{"formula": "CsLiFe2Br8", "sg": "C2/m, monoclinic", "xc": "r²SCAN+U+rVV10", "average spin moment ms per Fe site including the moments it induces [μB]": 5}
{"formula": "Immm CsS(011)/F-43m ZnSe(110)", "xc": "r²SCAN+rVV10", "interfacial work of separation [J m⁻²]": 0.372, "minimum interfacial distance [Å]": 2.48, "interfacial dipole shift [eV]": -2.04}
{"formula": "Cd4Te6O13Cl6", "sg": "P-1, triclinic", "xc": "r²SCAN+rVV10", "ρ [g/cm³]": 5.38, "formation energy with respect to competing phases [meV atom⁻¹]": -4, "E_coh [eV atom⁻¹]": 3.52}
{"formula": "F-43m ScPtSb(110) on top of Pm-3m TlCl(110), fit 2", "xc": "r²SCAN+rVV10 with HSE06 band edges", "valence band step from TlCl to ScPtSb [eV]": 2.37, "conduction band step from TlCl to ScPtSb [eV]": 0.879}
{"formula": "La3CuGeS7", "sg": "P6_3, hexagonal", "case": "V_S, growth environment most conducive to this defect, lattice site 6c (0.11, 0.59, 0.73)", "xc": "r²SCAN with HSE06 band edges", "remark": "further charges may be stable", "formation energy at the VBM for charge state +2 [eV]": -0.70, "formation energy at the VBM for charge state +1 [eV]": 0.33, "formation energy at the VBM for charge state 0 [eV]": 0.88}
{"formula": "Mg2Cd5S5Se2", "sg": "Cm, monoclinic", "xc": "TPSS", "median energy of optical excitations [eV]": 5.803}
{"formula": "InHf3S6", "sg": "Cm, monoclinic", "xc": "r²SCAN+rVV10", "modulus of elasticity in shear [GPa]": 21, "Young's modulus [GPa]": 51}
{"formula": "Yb2SiO4(CO3)", "sg": "P-1, triclinic", "xc": "r²SCAN", "energy separation to the next valence band of the same spin [eV]": 0.05}
{"formula": "Sc2TiCo2", "sg": "C2/c, monoclinic", "xc": "r²SCAN", "Sc 3d contribution to N(EF) in states per eV per Sc atom": 0.72, "Ti 3d contribution to N(EF) in states per eV per Ti atom": 1.27, "Co 3d contribution to N(EF) in states per eV per Co atom": 0.49}
{"formula": "C4H6CuO6", "sg": "P21/c", "xc": "r²SCAN+rVV10", "E_hull [meV atom⁻¹]": 152, "E_coh [eV atom⁻¹]": 4.67, "ρ [g/cm³]": 2.39}
{"formula": "Ba2InAsSe5", "sg": "Cmc2_1, orthorhombic", "xc": "r²SCAN+rVV10", "occupied As 4s band center relative to the valence band maximum [eV]": -9.90, "arsenic 4p occupation number per atom": 2.7, "selenium 4p occupation number per atom": 4.9, "occupied Se 4p band center relative to the valence band maximum [eV]": -1.79}
{"formula": "Cu2Mg7O9", "sg": "P-1, triclinic", "xc": "HSE", "calculated Eg [eV]": 3.60}
{"formula": "C13H12N4O9S", "sg": "P-1, triclinic", "xc": "r²SCAN+rVV10", "E_hull [meV atom⁻¹]": 358, "E_coh [eV atom⁻¹]": 4.85, "ρ [g/cm³]": 1.80}
{"formula": "Ba3Si5", "sg": "Cmcm", "xc": "r²SCAN", "C11 [GPa]": 75.3, "C12 [GPa]": 24.0, "C13 [GPa]": 23.1, "C22 [GPa]": 67.6, "C23 [GPa]": 22.2, "C33 [GPa]": 92.6}
{"formula": "La3MoS6", "sg": "P2/m, monoclinic", "xc": "r²SCAN+rVV10", "mean atomic volume [Å^3/atom]": 23.6}
{"formula": "CeUVO6", "sg": "P-31c, trigonal", "xc": "r²SCAN+U", "E_hull [meV atom⁻¹]": 147, "ρ [g/cm³]": 6.75}